Calculated properties

Q: What does rev-vdW-DF2 give for a sheet of orthorhombic tin selenide (Pnma) (1-layer-thick film)?
A: The energy of cleavage is 0.48 J/m².

Q: What does rVV10 give for a sheet of C (R-3m) (4 layers)?
A: The energy of cleavage is 0.44 J/m².

Q: What does PBE+D3(BJ) give for a sheet of NbSSe (R3m) (3-layer)?
A: The energy of cleavage is 0.62 J/m².

Task: estimate the rVV10 result for a sheet of AlGa2N3 (Fmm2) (2-layer).
Answer: energy of cleavage 0.20 J/m²

Task: estimate the PET-OMAD-S+D3(BJ) (machine-learned potential) result for a sheet of STeW (R3m) (2-layer).
Answer: energy of cleavage 1.15 J/m²

Task: estimate the LDA result for a sheet of BiSb3Te6 (Cm) (1 layer).
Answer: energy of cleavage 0.46 J/m²

Q: What does PBE+D3(BJ) give for a sheet of RhAsI (P3m1) (2 layers)?
A: The energy of cleavage is 0.85 J/m².

Task: estimate the PBE+D3(BJ) result for a sheet of Cl2HfN2Ti (Pmm2) (1-layer-thick film).
Answer: energy of cleavage 0.27 J/m²

Task: estimate the PBE+D3(BJ) result for a sheet of Hf2Se6Zr (C2/m) (1-layer-thick film).
Answer: energy of cleavage 0.43 J/m²

Q: What does SevenNet-0+D3(BJ) (machine-learned potential) give for a sheet of platinum disulfide (P-3m1) (4-layer)?
A: The energy of cleavage is 0.63 J/m².

Q: What does PBE+D3(BJ) give for a sheet of ordered In0.5Ga0.5O (R3m) (2-layer)?
A: The energy of cleavage is 0.47 J/m².

Q: What does PBE+D3(BJ) give for a sheet of γ-InSe (R3m) (1 layer)?
A: The energy of cleavage is 0.31 J/m².

Q: What does PBE+D3(BJ) give for a sheet of O1-CoO2 (P-3m1) (1 layer)?
A: The energy of cleavage is 0.31 J/m².

Q: What does PET-MAD-S 1.6+D3(BJ) (machine-learned potential) give for a sheet of gallium telluride (R3m) (1-layer-thick film)?
A: The energy of cleavage is 0.27 J/m².

Q: What does PBE+D3(BJ) give for a sheet of ordered PtSe0.25S1.75 (P3m1) (2-layer)?
A: The energy of cleavage is 0.62 J/m².

Task: estimate the PBE+D3(BJ) result for a sheet of 3R-MoSSe (R3m) (3-layer).
Answer: energy of cleavage 0.64 J/m²

Q: What does LDA give for a sheet of Br6PbSn (R3) (1-layer-thick film)?
A: The energy of cleavage is 0.24 J/m².

Task: estimate the LDA result for a sheet of ordered W0.5Mo0.5S2 (Cm) (2-layer).
Answer: energy of cleavage 0.33 J/m²

Q: What does rev-vdW-DF2 give for a sheet of NbBiCl (P3m1) (3 layers)?
A: The energy of cleavage is 0.30 J/m².

Q: What does PBE+D3(BJ) give for a sheet of Mo2SSe2Te (P2_1/m) (1-layer-thick film)?
A: The energy of cleavage is 0.49 J/m².

Task: estimate the PBE+D3(BJ) result for a sheet of SSeSn (P3m1) (3-layer).
Answer: energy of cleavage 0.35 J/m²

Task: estimate the PBE+D3(BJ) result for a sheet of MoSTe (R3m) (2-layer).
Answer: energy of cleavage 0.79 J/m²

Q: What does PBE+D3(BJ) give for a sheet of Hf3S4Se2 (C2/m) (1-layer-thick film)?
A: The energy of cleavage is 0.40 J/m².

Q: What does r2SCAN+D3(BJ)-ATM give for a sheet of 1T-titanium ditelluride (2-layer)?
A: The energy of cleavage is 0.35 J/m².

Task: estimate the PET-OMat-S+D3(BJ) (machine-learned potential) result for a sheet of TaReS4 (Pm) (1 layer).
Answer: energy of cleavage 0.53 J/m²

Task: estimate the PBE+D3(BJ) result for a sheet of Sn3S2Se4 (Cm) (1 layer).
Answer: energy of cleavage 0.35 J/m²

Q: What does PBE+D4 give for a sheet of bismuth telluride (R-3m) (3-layer)?
A: The energy of cleavage is 0.44 J/m².

Task: estimate the PBE+D3(BJ) result for a sheet of GaInSSe (P3m1) (2-layer).
Answer: energy of cleavage 0.29 J/m²

Task: estimate the r2SCAN+D3(BJ) result for a sheet of ordered WSe1.5S0.5 (Cm) (1-layer-thick film).
Answer: energy of cleavage 0.44 J/m²

Q: What does LDA give for a sheet of α-germanium selenide (4-layer) (remark: doubtful)?
A: The energy of cleavage is 0.37 J/m².

Task: estimate the PBE+D3(BJ) result for a sheet of NbS2Se2W (Cm) (2-layer).
Answer: energy of cleavage 0.67 J/m²

Task: estimate the PBEsol+D3(BJ) result for a sheet of In4TeSe2S (Pm) (2 layers).
Answer: energy of cleavage 0.49 J/m²